DFT results

1. SrIrO₄ [C2/c], (001) slab, 7.6 Å film: MACE-MPA-0 (machine-learned potential) surface energy σ 0.43 J/m²
2. Ba₂Sr₃Al₅Sn [P6̄m2]: DFT (r2SCAN) E_f -0.44 eV/atom